We ran r2SCAN meta-GGA on GaMgTbLa [F-43m] and found that its unit-cell volume is 424.6 Å³, its number of formula units Z is 4 and its volume per atom is 26.54 Å³.
When Zr4MgAlC2 [P-6m2] is calculated with PET-OMat-S (machine-learned potential), the unit cell volume is 145.6 Å³, the number of atoms in the cell is 8 and the volume per atom is 18.20 Å³.
When TeS [C2] is calculated with r²SCAN+D3(BJ)-ATM+SOC, the cell volume V (12 atoms) is 353.5 Å³.
When TiSnPb2O6 [P4/mmm] is calculated with r2SCAN meta-GGA, the unit cell volume is 128.8 Å³, the number of atoms in the cell is 10 and the volume per atom is 12.88 Å³.
We ran r2SCAN meta-GGA on Al3Ca [Pm-3m] and found that its unit-cell volume is 78.52 Å³ and its number of formula units Z is 1.
We ran r2SCAN meta-GGA on Zn12CoMg [C2/m] and found that its unit cell volume is 398.7 Å³ and its number of formula units Z is 2.
When HgBe2MgTe4 [P-42m] is calculated with r2SCAN meta-GGA, the volume of the unit cell (8 atoms) is 225.4 Å³ and the volume per atom is 28.17 Å³.
We ran r²SCAN+rVV10 on TlCuHfTe3 [P21/m] and found that its conventional cell volume (Z = 2) is 346.8 Å³ and its volume per atom is 28.90 Å³.
We ran HSE06 hybrid DFT on NbMg4S5 [I4/m] and found that its unit cell volume is 342.2 Å³ and its number of formula units Z is 2.
We ran r²SCAN+rVV10 on Co2Ca2CSi [C2/m] and found that its unit cell volume is 200.6 Å³ and its number of formula units Z is 2.
When CaMgAu [Pnma] is calculated with DFT (PBE), the volume of the unit cell (Z = 4) is 288.5 Å³.
When rutile ZnF2 is calculated with PBE+D3, the volume of the conventional unit cell is 71.64 Å³ and the number of formula units Z is 2.
We ran optB88-vdW on hcp Ir [P63/mmc] and found that its conventional cell volume (2 atoms) is 29.52 Å³.
When MnK2I4 [I-42m] is calculated with r²SCAN+U, the cell volume V (14 atoms) is 835.5 Å³.
We ran SevenNet-0+D3(BJ) (machine-learned potential) on TeI2 [P42/mnm] (remark: doubtful: it relaxed to a cell whose proportions differ from the given one's by over 8%) and found that its unit-cell volume (6 atoms) is 239.4 Å³ and its volume per atom is 39.90 Å³.
We ran PET-OMat-S (machine-learned potential) on Co3Se4 [C2/m] and found that its unit cell volume (14 atoms) is 226.0 Å³.